{"compound": "Mo2ReSi6", "space_group": "Immm", "method": "r²SCAN", "formation energy ΔE_cp relative to the most competing phases [meV per atom]": 48}
{"compound": "TiLi2S3", "space_group": "No. 12", "method": "r2SCAN+D4", "formation energy from the elements [eV per atom]": -1.57}
{"compound": "ZnCuN", "space_group": "No. 216", "method": "PBEsol", "lowest ω_opt(Γ) (< 0 if imaginary) [cm^-1]": -237.1}
{"compound": "Zn3Cd3TeS2Se3", "space_group": "No. 157", "system": "neutral point defect Te_Se, 36-atom cell", "method": "PBE", "average outward relaxation of the first-neighbor shell around the defect [angstrom]": 0.128, "displacement d_max of the most displaced host atom [angstrom]": 0.158}
{"compound": "Sr3Bi2Fe2O9", "space_group": "Imm2", "method": "r²SCAN", "cell volume per atom [Å^3/atom]": 15.1}
{"compound": "(11-20)-oriented CuPt-ordered GaAlAs2 surface", "system": "10.0 Å film", "method": "PBE", "surface ionization energy [eV]": 5.12}
{"compound": "Al2Ru2PrB", "space_group": "No. 123", "method": "PBE", "cell volume per atom [Å^3/atom]": 16.7}
{"compound": "α-SnO", "system": "sheet, 3 layers", "method": "optB88-vdW", "cleaving energy [J m-2]": 0.48}
{"compound": "AuKSb", "space_group": "No. 63", "method": "r²SCAN", "density ρ [g/cc]": 6.07, "formation energy ΔE_cp relative to the most competing phases [meV per atom]": -17, "cohesive energy (E_coh) [eV per atom]": 2.77}
{"compound": "CaO4", "space_group": "No. 140", "method": "r²SCAN", "largest atomic magnetic moment [Bohr magnetons]": 0.27, "μ_0M [T]": 0.00, "energy advantage of parallel spin alignment over the best alternative arrangement [meV per magnetic atom]": -11.9}
{"compound": "AlScYN3", "space_group": "No. 44", "system": "+1.2% biaxial strain in the (001) plane", "method": "PBEsol", "hole effective mass m_h* harmonically averaged over directions [m_e]": 0.408, "elastic strain energy [meV per atom]": 4.230, "mean in-plane normal stress in the tension-positive convention [GPa]": 5.027}
{"compound": "CaLiF3", "space_group": "No. 221", "method": "PBEsol", "cell volume per atom [Å^3/atom]": 10.1}